First-principles data

| Formula | Symmetry | Functional | Unscreened plasma energy of free electrons [eV] | Least unscreened plasma energy over polarisations [eV] | Lowest plasmon [eV] | Sunlight absorbed by an opaque piece [%] | Daylight through a 10 nm film [%] | Width of hyperbolic range [eV] |
|---|---|---|---|---|---|---|---|---|
| Nb5Se4 | I4/m | DFT-r2SCAN | 3.10 | 2.77 | 21.89 | 44 | 26 | 0.00 |